Simulation summary

At the DFT (PBE) level, Cs2LiGdI6 (Fm-3m) shows a unit cell volume (40 atoms) of 1791 Å³.
According to r2SCANh, B6Na3O13V (P212121) has a unit cell volume of 966.0 Å³, a number of formula units Z of 4 and a volume per atom of 10.50 Å³.
At the r2SCAN+D3(BJ) level, RbKTl2S2 (Pm) shows a unit-cell volume of 193.4 Å³, a number of formula units Z of 1 and a volume per atom of 32.23 Å³.
According to HSE06 hybrid DFT, MgCd2STe2 (Cm) has a unit-cell volume (Z = 2) of 372.5 Å³ and a volume per atom of 31.04 Å³.
According to SevenNet-l3i5 (machine-learned potential), Br3ClCs2Pd (Amm2) has a conventional cell volume (Z = 2) of 606.2 Å³.
According to PET-MAD-S 1.6 (machine-learned potential), ordered Hf0.5Zr0.5N (P63/mmc) has a unit-cell volume (8 atoms) of 95.42 Å³.
At the DFT (PBEsol) level, Cd4Se5TeZn2 (P3m1) shows a volume of the conventional unit cell (Z = 1) of 325.3 Å³.
At the PET-MAD-S 1.6 (machine-learned potential) level, AgBiSr (P63/mmc) shows a volume of the conventional unit cell (6 atoms) of 181.0 Å³.
At the r2SCAN+rVV10 level, Br2S2V (P-1) shows a unit-cell volume (Z = 2) of 233.1 Å³.
At the r2SCAN meta-GGA level, CuFeGe (Pbcm) shows a cell volume of 156.0 Å³ and a number of atoms in the cell of 12.
At the PET-MAD-S 1.6 (machine-learned potential) level, CsF6HgY (P312) shows a cell volume V (Z = 1) of 202.2 Å³ and a volume per atom of 22.47 Å³.
At the rVV10 level, MoSe4W (P-6m2) shows a conventional cell volume of 128.1 Å³ and a number of formula units Z of 1.
According to SevenNet-0+D3(BJ) (machine-learned potential), CuZrTeO6 (P42nm) has a unit cell volume (Z = 2) of 214.8 Å³.
According to HSE06 hybrid DFT, AgO6V2 (P-1) has a volume of the conventional unit cell of 126.0 Å³ and a number of atoms in the cell of 9.
According to r2SCAN meta-GGA, AuCuY (Cmcm) has a cell volume V (Z = 4) of 235.7 Å³ and a volume per atom of 19.64 Å³.
According to r2SCAN+rVV10, Mo2S5 (P3m1) has a conventional cell volume (Z = 6) of 790.4 Å³ and a volume per atom of 18.82 Å³.
At the HSE06 hybrid DFT level, Al3C4GaLu4 (Cm) shows a unit cell volume of 369.8 Å³ and a number of formula units Z of 2.
At the r2SCAN meta-GGA level, CoGaGeNiSn (P3m1) shows a conventional cell volume of 74.90 Å³ and a number of formula units Z of 1.
According to DFT (PBEsol), CoRh2SeS3 (R-3m) has a unit cell volume (hexagonal axes, 42 atoms) of 671.4 Å³ and a volume per atom of 15.99 Å³.
At the vdW-DF3-opt2 level, Ag2Sc (I4/mmm) shows a unit cell volume (6 atoms) of 110.3 Å³.
At the r2SCAN meta-GGA level, NiSi2Zr2 (C2/m) shows a cell volume of 320.0 Å³ and a number of formula units Z of 4.
At the DFT (PBEsol) level, KSe2Ti (R3m) shows a cell volume (hexagonal axes, Z = 3) of 276.0 Å³ and a volume per atom of 23.00 Å³.
According to PBE+D3(BJ), wurtzite MgO (P63mc) has a volume of the unit cell (Z = 2) of 48.77 Å³.
At the PET-MAD-S 1.6+D3(BJ) (machine-learned potential) level, O2Si (I4/mcm) shows a volume of the conventional unit cell of 147.2 Å³, a number of atoms in the cell of 12 and a volume per atom of 12.27 Å³.